[GGA-PBEsol] YHg2 (space group P-62m, #189): net moment = 0.00 μB per atom
[r²SCAN] Sc5Co4Ni (space group P4/mmm, #123), +2.4% axial strain along [100] at fixed cross-section: net moment = 0.12 μB per atom
[SCAN0] oxygen (space group P42/mnm, #136): net moment = 1.00 μB per atom
[r2SCAN+rVV10] defect chalcopyrite HgIn2Te4 (space group I-4, #82): net moment = 0.00 μB per atom
[DFT-LDA] V2TaNbO8 (space group Pnc2), at 12 GPa: net moment = 0.29 μB per atom
[r2SCAN+U] Tl2AgVO4 (space group C2/c, #15): net moment = 0.00 μB per atom
[r²SCAN] Mg3Au2Al5 (space group C2/c, #15): net moment = 0.00 μB per atom
[r²SCAN] Ca2ZnRhO6 (space group P21/c, #14): net moment = 0.00 μB per atom